Simulation summary

Task: estimate the mBEEF result for Ba$_{2}$Cu$_{2}$CoO$_{2}$Se$_{2}$ (space group I4/mmm, no. 139).
Answer: density of states within about 0.2 eV of the Fermi level 0.363 states/eV per atom, spin polarisation near the Fermi level -54.66 % and largest spin moment on one atom 2.019 μB

Q: What does DFT (r2SCAN) give for BaGa(BO$_{3}$)F$_{2}$ (space group P6$_{3}$/m, no. 176)?
A: The energy of formation is -3.06 eV/atom.

Task: estimate the DFT (r2SCAN) result for La$_{6}$Pt$_{3}$Ge (space group P2$_{1}$/m, no. 11).
Answer: nearest neighbours (La–Pt) 2.88 Å and nearest neighbours (La–Ge) 3.16 Å

Task: estimate the DFT (r2SCAN) result for SrPdCuP$_{2}$ (space group I$\bar{4}$m2, no. 119).
Answer: quadrupole coupling size (Cu) 2.35 MHz, highest NQR line (Cu) 1.18 MHz, field gradient Vzz (P) 7.38 ×10²¹ V/m² and field gradient's asymmetry (P) 0.06